| Formula | Space group | Functional | Electron effective mass [electron masses] |
|---|---|---|---|
| AgBiOSe | P4/nmm | r²SCAN | 0.21 |